Simulation summary

DFT (r2SCAN) gives IrRu$_5$ [No. 8] a λ$_{dip}$ (reflectance) of 720 nm and a reflectance R(λ$_{dip}$) of 65 %.
DFT (r2SCAN) gives Ti4Ge3Si [P21/m] a λ$_{dip}$ (reflectance) of 390 nm and a reflectance R(λ$_{dip}$) of 39 %.
DFT (r2SCAN) predicts that BaNiIn2 [Cmcm] has a λ$_{dip}$ (reflectance) of 580 nm and a reflectance R(λ$_{dip}$) of 42 %.
r2SCAN+rVV10 predicts that NbTe$_4$W [No. 8] has a λ$_{dip}$ (reflectance) of 700 nm and a reflectance R(λ$_{dip}$) of 36 %.
r2SCAN+rVV10 predicts that CuSe$_6$Te$_2$Tl$_3$ [No. 12] has a λ$_{dip}$ (reflectance) of 560 nm and a reflectance R(λ$_{dip}$) of 58 %.
DFT (r2SCAN) predicts that Li2Ag2Au2InAl [P-4m2] has a λ$_{dip}$ (reflectance) of 500 nm and a reflectance R(λ$_{dip}$) of 49 %.
DFT (r2SCAN) gives Ag$_2$Y$_2$Zn$_{15}$ [No. 166] a λ$_{dip}$ (reflectance) of 600 nm and a reflectance R(λ$_{dip}$) of 54 %.
DFT (r2SCAN) predicts that PSc$_2$Sn [No. 166] has a λ$_{dip}$ (reflectance) of 580 nm and a reflectance R(λ$_{dip}$) of 43 %.
DFT (r2SCAN) gives ordered CaHf$_{0.5}$Zr$_{0.5}$As$_2$ [No. 10] a λ$_{dip}$ (reflectance) of 440 nm and a reflectance R(λ$_{dip}$) of 27 %.
DFT (r2SCAN) predicts that Ag$_3$Ca$_2$Ga$_4$Sn [No. 115] has a λ$_{dip}$ (reflectance) of 570 nm and a reflectance R(λ$_{dip}$) of 51 %.
DFT (r2SCAN) predicts that NdRuSi$_2$ [No. 11] has a λ$_{dip}$ (reflectance) of 460 nm and a reflectance R(λ$_{dip}$) of 40 %.
DFT (r2SCAN) predicts that Au$_2$BiIn [No. 166] has a λ$_{dip}$ (reflectance) of 500 nm and a reflectance R(λ$_{dip}$) of 75 %.